DFT results

SrMnF4 (I4/mcm) by r2SCAN+U shifted to the HSE06 gap => photon energy at which the direct absorption coefficient reaches 1 μm⁻¹ 6.57 eV, computed absorption onset energy minus bandgap 1.49 eV, photon energy at which the direct absorption coefficient reaches 10 μm⁻¹ 6.64 eV, direct absorption coefficient at 589 nm 0.00 per μm, ideal solar conversion efficiency of a 0.5 micron thick PV cell without phonon-assisted absorption 0.0 %